DFT results

| crystal | symmetry | case | method | result |
|---|---|---|---|---|
| HfTi2Pt4Sb4 | Fmm2 | - | PBEsol+DMFT | maximum long-time d-shell magnetic moment in the paramagnetic phase 0.000 μB; max. d-shell μ_inst 1.581 μB |
| ZrIrCo4 | F-43m | +1.5% uniaxial strain along [001], other dimensions held | PBEsol+DMFT | maximum long-time d-shell magnetic moment in the paramagnetic phase 0.680 μB; max. d-shell μ_inst 1.568 μB; m*/m_band 1.935 |
| tetrataenite (NiFe) | - | under +2.25% shear between [100] and [001] | PBEsol+DMFT | maximum long-time d-shell magnetic moment in the paramagnetic phase 2.079 μB; max. d-shell μ_inst 2.502 μB |
| Ba3Ta2CrO9 | P-3m1 | - | PBEsol+DMFT | maximum long-time d-shell magnetic moment in the paramagnetic phase 2.780 μB; max. d-shell μ_inst 2.939 μB |